Calculated properties

r2SCAN meta-GGA predicts that La2ZrO5 [No. 62] has a volume of the conventional unit cell (Z = 4) of 430.4 Å³. r2SCAN meta-GGA gives Ba2ZrS2Te2 [No. 139] a volume of the conventional unit cell (14 atoms) of 447.0 Å³. MS1 predicts that Cs4AuCuAs2 [No. 12] has a volume of the conventional unit cell of 593.0 Å³ and a number of formula units Z of 2. DFT-LDA predicts that CsMg4As3 [No. 123] has a volume of the conventional unit cell (8 atoms) of 204.4 Å³ and a volume per atom of 25.54 Å³. PET-OMat-S (machine-learned potential) predicts that V3TiRh2 [No. 99] has a volume of the conventional unit cell (Z = 1) of 84.37 Å³. DFT-LDA predicts that Ge2BiGaSe5 [P3m1] has a volume of the conventional unit cell of 201.9 Å³ and a number of formula units Z of 1. r²SCAN+D3(BJ) predicts that Hf2SSe2Te [No. 6] has a volume of the conventional unit cell (6 atoms) of 156.7 Å³. PET-OMAD-S (machine-learned potential) gives Zr2TaB6 [No. 166] a volume of the conventional unit cell (hexagonal axes, 27 atoms) of 260.8 Å³ and a volume per atom of 9.661 Å³. DFT (PBEsol) predicts that simple cubic elemental bismuth has a volume of the conventional unit cell (1 atom) of 33.46 Å³. MACE-MPA-0 (machine-learned potential) predicts that wurtzite GaSb [P63mc] has a volume of the conventional unit cell of 118.9 Å³ and a number of formula units Z of 2. r2SCAN meta-GGA predicts that HfYB4 [Pmmm] has a volume of the conventional unit cell (Z = 1) of 65.64 Å³ and a volume per atom of 10.94 Å³. MACE-MPA-0 (machine-learned potential) predicts that Mo4SnPN2 [No. 187] (remark: doubtful: it relaxed to a cell whose proportions differ from the given one's by over 8%) has a volume of the conventional unit cell of 109.4 Å³, a number of formula units Z of 1 and a volume per atom of 13.67 Å³. MACE-MPA-0 (machine-learned potential) gives GePbCSn [No. 25] (remark: doubtful: it relaxed to a cell whose proportions differ from the given one's by over 8%) a volume of the conventional unit cell of 94.23 Å³, a number of atoms in the cell of 4 and a volume per atom of 23.56 Å³. DFT (PBE) predicts that cubic LaFeO3 [Pm-3m] has a volume of the conventional unit cell of 57.91 Å³ and a number of formula units Z of 1. PET-OMat-S (machine-learned potential) predicts that Zr3NbCN3 [No. 38] has a volume of the conventional unit cell of 192.9 Å³ and a number of atoms in the cell of 16. r²SCAN+rVV10 predicts that CsRb2YBr6 [No. 14] has a volume of the conventional unit cell of 784.6 Å³ and a number of atoms in the cell of 20. r²SCAN+SOC gives beta-W-type Nb3In a volume of the conventional unit cell of 149.6 Å³ and a number of atoms in the cell of 8. DFT (PBEsol) predicts that sodium cuprate(III) (NaCuO2) [No. 36] has a volume of the conventional unit cell (16 atoms) of 190.9 Å³. GFN1-xTB (tight binding) gives NbW2MoS8 [No. 187] (remark: doubtful: it relaxed to a cell whose proportions differ from the given one's by over 8%) a volume of the conventional unit cell (12 atoms) of 204.2 Å³ and a volume per atom of 17.01 Å³. r2SCAN meta-GGA predicts that Nb2CN [No. 123] has a volume of the conventional unit cell of 43.92 Å³, a number of formula units Z of 1 and a volume per atom of 10.98 Å³. r²SCAN+rVV10 gives KNbSe2 [No. 160] a volume of the conventional unit cell (hexagonal axes) of 270.7 Å³, a number of atoms in the cell of 12 and a volume per atom of 22.56 Å³. r2SCAN meta-GGA predicts that D023 MnPd3 has a volume of the conventional unit cell of 238.1 Å³ and a number of formula units Z of 4. DFT (PBEsol) predicts that Mg2InBi [No. 59] has a volume of the conventional unit cell of 197.9 Å³ and a number of formula units Z of 2. r2SCAN meta-GGA predicts that Mn2Co [No. 139] has a volume of the conventional unit cell of 75.42 Å³, a number of formula units Z of 2 and a volume per atom of 12.57 Å³. r²SCAN+U gives LiTlPuCl6 [No. 163] a volume of the conventional unit cell of 550.3 Å³ and a number of atoms in the cell of 18. DFT (PBE) gives WGe2Ru [No. 225] a volume of the conventional unit cell (16 atoms) of 236.8 Å³. BEEF-vdW gives AlFBrI [No. 160] a volume of the conventional unit cell (hexagonal axes) of 284.2 Å³, a number of atoms in the cell of 12 and a volume per atom of 23.68 Å³. DFT-LDA predicts that ScTlSSe [No. 187] has a volume of the conventional unit cell (Z = 2) of 180.5 Å³. r2SCAN meta-GGA gives Be4B2C [No. 164] a volume of the conventional unit cell of 48.16 Å³, a number of formula units Z of 1 and a volume per atom of 6.880 Å³. r2SCAN meta-GGA gives CoNiIn12 [No. 139] a volume of the conventional unit cell (28 atoms) of 648.6 Å³ and a volume per atom of 23.17 Å³. rSCAN predicts that aluminium arsenide (AlAs) has a volume of the conventional unit cell of 183.1 Å³, a number of formula units Z of 4 and a volume per atom of 22.89 Å³. DFT (PBEsol) predicts that Sr4CaZn [No. 123] has a volume of the conventional unit cell of 249.6 Å³, a number of formula units Z of 1 and a volume per atom of 41.60 Å³.